According to HSE06+D3(BJ), NbWSe4 [Pm] has a volume of the unit cell of 116.5 Å³ and a number of atoms in the cell of 6.